AlHf4In5 (space group P4/m) by r2SCAN meta-GGA → net moment 0.00 μB per atom